| crystal | space group | functional | result |
|---|---|---|---|
| HfNbW2C4 | #25 | SOGGA11 | unit cell volume 89.24 Å³; number of atoms in the cell 8; volume per atom 11.15 Å³ |
| BaAgAsO4 | P-42c | r2SCAN | unit cell volume (Z = 2) 296.1 Å³ |
| Ca2PdPtO6 | P312 | HSE06 | unit cell volume (10 atoms) 136.4 Å³ |
| VSnO4 | #65 | PBEsol | unit cell volume (12 atoms) 131.5 Å³ |
| D022-TiGa3 | #139 | r2SCAN | unit cell volume 123.5 Å³; number of formula units Z 2 |
| CaHgOS | #186 | PBEsol | unit cell volume 155.2 Å³; number of formula units Z 2 |
| NaAgClBr | #160 | r2SCAN | unit cell volume (hexagonal axes, Z = 3) 280.2 Å³ |
| LiFeO(SO4) | #2 | r2SCAN | unit cell volume 174.1 Å³; number of atoms in the cell 16 |
| Sb5Te4 | P-3m1 | r2SCAN+D4 | unit cell volume (9 atoms) 284.6 Å³ |
| YMoN3 | #15 | r2SCAN | unit cell volume 596.0 Å³; number of formula units Z 8 |
| InGaTe2 | #187 | PBE+D3(BJ) | unit cell volume 260.8 Å³; number of formula units Z 2 |
| Cu3SbTe4 | #121 | PET-OMAD-S (machine-learned potential) | unit cell volume (16 atoms) 437.7 Å³; volume per atom 27.36 Å³ |
| Na2BaSrSb2 | P-4m2 | LDA | unit cell volume (6 atoms) 219.3 Å³ |
| Pb2AsTaO6 | #38 | PBEsol | unit cell volume 291.5 Å³; number of atoms in the cell 20; volume per atom 14.58 Å³ |
| KNaSe3 | #36 | PBE | unit cell volume (Z = 4) 574.4 Å³ |
| Mn | Pm-3n | r2SCAN | unit cell volume 84.03 Å³; number of atoms in the cell 8 |
| SrHgF4 | #123 | LDA | unit cell volume (Z = 1) 86.23 Å³ |
| HfSi5C6 | P3m1 | PET-OMat-S (machine-learned potential) | unit cell volume 136.8 Å³; number of atoms in the cell 12 |
| zinc-blende AlP | F-43m | PBE | unit cell volume (8 atoms) 167.4 Å³ |
| HfTiO4 | Cmmm | PBEsol+U | unit cell volume (12 atoms) 137.4 Å³ |
| Ti4Cu2O | Fd-3m | r2SCAN | unit cell volume 1478 Å³; number of atoms in the cell 112 |
| Mg5Ni3Zn2 | #63 | r2SCAN | unit cell volume 628.0 Å³; number of atoms in the cell 40 |
| In5AlAs4N2 | #25 | r2SCAN | unit cell volume 267.3 Å³; number of atoms in the cell 12 |
| CSi5 | #156 | GFN1-xTB (tight binding) | unit cell volume 109.8 Å³; number of atoms in the cell 6 |
| Mg2InVN4 | #121 | r2SCAN+rVV10 | unit cell volume 203.5 Å³; number of formula units Z 2 |
| troilite FeS | - | r2SCAN | unit cell volume (24 atoms) 361.7 Å³ |
| BaCu2GeTe4 | #40 | r2SCAN+rVV10 | unit cell volume 969.0 Å³; number of formula units Z 4 |
| Li2ThTeO6 | #4 | r2SCAN | unit cell volume 255.2 Å³; number of atoms in the cell 20 |
| Bi2Tc2O7 | #46 | r2SCAN | unit cell volume (Z = 4) 587.8 Å³; volume per atom 13.36 Å³ |
| Sc2Hf5Nb3C10 | P21/m | r2SCAN | unit cell volume 482.4 Å³; number of formula units Z 2; volume per atom 12.06 Å³ |
| SrBiO3 | #12 | SevenNet-l3i5 (machine-learned potential) | unit cell volume 323.1 Å³; number of formula units Z 4; volume per atom 16.16 Å³ |
| Sc4ZrPd5 | #123 | PET-MAD-S 1.6 (machine-learned potential) | unit cell volume 180.2 Å³; number of formula units Z 1 |